Calculated properties

- Rb3NpSe4 (P2/c): r2SCAN+rVV10 electron density of states mass 4.3 m_e, effective density of conduction states at 300 K 2.2e+20 per cm³, distance to the next conduction band of its spin 0.07 eV, hole mass 5.2 m_e, hole density of states mass 8.6 m_e, effective density of valence states at 300 K 6.4e+20 per cm³
- Cs4AgAuP2 (C2/m, #12): r2SCAN+rVV10 electron density of states mass 0.62 m_e, effective density of conduction states at 300 K 1.2e+19 per cm³, distance to the next conduction band 0.50 eV, hole mass 1.3 m_e, hole density of states mass 1.3 m_e, effective density of valence states at 300 K 3.8e+19 per cm³
- MgHg2Te3 (Cc, #9): r2SCAN+rVV10 electron density of states mass 0.072 m_e, effective density of conduction states at 300 K 4.8e+17 per cm³, distance to the next conduction band 0.85 eV, hole mass 0.62 m_e, hole density of states mass 1.4 m_e, effective density of valence states at 300 K 4.3e+19 per cm³
- CsBiSeS (R3m): r2SCAN+rVV10 electron density of states mass 0.29 m_e, effective density of conduction states at 300 K 4e+18 per cm³, distance to the next conduction band 1.43 eV, hole mass 1.7 m_e, hole density of states mass 7.0 m_e, effective density of valence states at 300 K 4.6e+20 per cm³
- RbFeHfS3 (P-1, #2): r2SCAN meta-GGA electron density of states mass 2.8 m_e, effective density of conduction states at 300 K 1.1e+20 per cm³, distance to the next conduction band of its spin 0.16 eV, hole mass 10 m_e, hole density of states mass 7.5 m_e, effective density of valence states at 300 K 5.1e+20 per cm³
- Rb2TbTmTe4 (P2/m, #10): r2SCAN+rVV10 electron density of states mass 1.1 m_e, effective density of conduction states at 300 K 2.8e+19 per cm³, distance to the next conduction band 0.01 eV, hole mass 0.51 m_e, hole density of states mass 1.0 m_e, effective density of valence states at 300 K 2.7e+19 per cm³
- Na2TbWO4(PO4) (Ibca, #73): r2SCAN meta-GGA electron density of states mass 3.5 m_e, effective density of conduction states at 300 K 1.7e+20 per cm³, distance to the next conduction band 0.00 eV, hole mass 12 m_e, hole density of states mass 11 m_e, effective density of valence states at 300 K 8.9e+20 per cm³
- NaBaSeF (P4/nmm, #129): r2SCAN+rVV10 electron density of states mass 0.37 m_e, effective density of conduction states at 300 K 5.6e+18 per cm³, distance to the next conduction band 0.24 eV, hole mass 1.6 m_e, hole density of states mass 5.6 m_e, effective density of valence states at 300 K 3.3e+20 per cm³